First-principles data

Compound & Space group & Functional & Remark & Result \\
\hline
Mg2BaSi2 & P4/nmm & r2SCAN & - & volume of the unit cell 481.8 Å³; number of formula units Z 4 \\
Sc2Ni2Ge & P4/mbm & r2SCAN & - & volume of the unit cell (10 atoms) 155.8 Å³; volume per atom 15.58 Å³ \\
MgTiAg4 & Cmmm & r2SCAN & - & volume of the unit cell 205.4 Å³; number of formula units Z 2; volume per atom 17.11 Å³ \\
SnHfCa2O6 & Pmm2 & PBEsol & - & volume of the unit cell (10 atoms) 134.3 Å³ \\
AuRbF4 & I4/mcm & r2SCAN & - & volume of the unit cell 455.0 Å³; number of formula units Z 4; volume per atom 18.96 Å³ \\
spinel CdYb2S4 & - & vdW-DF3-opt2 & - & volume of the unit cell 1366 Å³; number of formula units Z 8; volume per atom 24.40 Å³ \\
PbSO3 & Pnma & SevenNet-l3i5 (machine-learned potential) & - & volume of the unit cell (20 atoms) 310.3 Å³ \\
TlCsSiCl5Br & Imm2 & SevenNet-0 (machine-learned potential) & - & volume of the unit cell (18 atoms) 564.3 Å³ \\
CoF2 & P42/mnm & CHGNet 0.3.0 (machine-learned potential) & - & volume of the unit cell (Z = 2) 72.59 Å³ \\
SnNiLa & P-62m & vdW-DF2 & - & volume of the unit cell (9 atoms) 221.6 Å³ \\
Al3BeSc3Si2 & P-62m & r2SCAN & - & volume of the unit cell (9 atoms) 148.0 Å³ \\
MgZnAsF & P3m1 & PBEsol & - & volume of the unit cell (Z = 1) 81.24 Å³ \\
Sc2Co3Ga & P63/mmc & PBEsol & doubtful: it relaxed to a cell whose proportions differ from the given one's by over 8% & volume of the unit cell (12 atoms) 163.0 Å³ \\
Sn3Te & P4/mmm & LDA & - & volume of the unit cell (Z = 1) 115.5 Å³ \\
MnP2Se2 & P-3m1 & r2SCAN+rVV10 & doubtful: it relaxed to a cell whose proportions differ from the given one's by over 8% & volume of the unit cell (5 atoms) 107.2 Å³; volume per atom 21.43 Å³ \\
Cu2NiF5 & Cmcm & r2SCAN & - & volume of the unit cell 408.6 Å³; number of atoms in the cell 32; volume per atom 12.77 Å³ \\
TaMnIrZn & I-4m2 & r2SCAN & - & volume of the unit cell 118.6 Å³; number of formula units Z 2 \\
CuAuCa2 & P4/mmm & PBEsol & - & volume of the unit cell 88.28 Å³; number of formula units Z 1 \\
arsenopyrite (FeAsS) & - & PET-OMat-S (machine-learned potential) & - & volume of the unit cell 173.8 Å³; number of formula units Z 4; volume per atom 14.48 Å³ \\
C2H4N2NiSe4 & P21/c & rVV10 & - & volume of the unit cell (Z = 4) 860.6 Å³ \\
SnCd5STeSe4 & Cm & PBEsol & - & volume of the unit cell (Z = 2) 555.2 Å³ \\
In3ZnMg6Ca4 & P1 & PET-MAD-S 1.6 (machine-learned potential) & - & volume of the unit cell (Z = 1) 370.2 Å³ \\
Al2Ba3F12 & Pnnm & r2SCAN & - & volume of the unit cell 954.0 Å³; number of atoms in the cell 68; volume per atom 14.03 Å³ \\
PdCs2H6 & Fm-3m & PET-OMAD-S (machine-learned potential) & - & volume of the unit cell 695.0 Å³; number of atoms in the cell 36 \\